DFT results

Crystal  Theory  Remark  Result
Si0.875Sn0.125/Si on Si(001)  HSE06+SOC  -  electron barrier from the first layer into the second 0.033 eV; hole barrier from the first layer into the second 0.490 eV; calculated first layer's gap 0.600 eV; calculated second layer's gap 1.123 eV
InAs1−xPx (x = 0.3125)/InAs interface grown on GaSb(001)  HSE06+SOC  -  electron barrier from the first layer into the second -0.144 eV; hole barrier from the first layer into the second -0.066 eV; calculated first layer's gap 0.472 eV; calculated second layer's gap 0.263 eV
CdS/Zn0.875Cd0.125S0.5Te0.5 interface grown on InP(001)  HSE06+SOC  -  electron barrier from the first layer into the second 0.907 eV; hole barrier from the first layer into the second -1.037 eV; calculated first layer's gap 2.092 eV; calculated second layer's gap 1.962 eV
β-(AlxGa1−x)2O3 (x = 0.375)/β-AlGaO3 interface grown on β-Al0.75Ga1.25O3(001)  a dielectric-dependent hybrid+SOC  -  electron barrier from the first layer into the second 0.277 eV; calculated first layer's gap 5.94 eV; calculated second layer's gap 6.28 eV
GaSb/AlxGa1−xSb (x = 0.5) interface grown on In0.1875Ga0.8125Sb(001)  HSE06+SOC  -  electron barrier from the first layer into the second 0.458 eV; hole barrier from the first layer into the second 0.255 eV; calculated first layer's gap 0.417 eV; calculated second layer's gap 1.13 eV
In0.6875Ga0.3125As0.8125Sb0.1875/InAs1−xSbx (x = 0.125) interface grown on GaSb(001)  HSE06+SOC  -  electron barrier from the first layer into the second -0.068 eV; hole barrier from the first layer into the second 0.066 eV; calculated first layer's gap 0.137 eV; calculated second layer's gap 0.135 eV
GaAs0.1875Sb0.8125/Al0.1875Ga0.8125Sb on GaSb(001)  HSE06+SOC  -  electron barrier from the first layer into the second 0.373 eV; hole barrier from the first layer into the second 0.056 eV; calculated first layer's gap 0.371 eV; calculated second layer's gap 0.800 eV
ZnS0.0625Se0.875Te0.0625/GaAs interface grown on GaAs(110)  HSE06+SOC  this method failed a lab check: barrier for electrons  electron barrier from the first layer into the second -0.077 eV
In0.0625Al0.25Ga0.6875As/In0.3125Ga0.6875As0.8125P0.1875 on GaAs(001)  HSE06+SOC  -  electron barrier from the first layer into the second -0.313 eV; hole barrier from the first layer into the second -0.142 eV; calculated first layer's gap 1.55 eV; calculated second layer's gap 1.09 eV
ZnxCd1−xSe (x = 0.375)/ZnSe1−xTex (x = 0.5) interface grown on InP(001)  HSE06+SOC  -  electron barrier from the first layer into the second 0.834 eV; hole barrier from the first layer into the second -0.514 eV; calculated first layer's gap 1.62 eV; calculated second layer's gap 1.94 eV
In0.625Ga0.375Sb/In0.5625Al0.4375Sb on In0.5625Al0.4375Sb(001)  HSE06+SOC  -  electron barrier from the first layer into the second 0.556 eV; hole barrier from the first layer into the second 0.199 eV; calculated first layer's gap 0.128 eV; calculated second layer's gap 0.883 eV
GaAs1−xSbx (x = 0.25)/AlAs interface grown on In0.375Al0.625As(001)  HSE06+SOC  -  electron barrier from the first layer into the second 0.240 eV; hole barrier from the first layer into the second 0.756 eV; calculated first layer's gap 0.742 eV; calculated second layer's gap 1.74 eV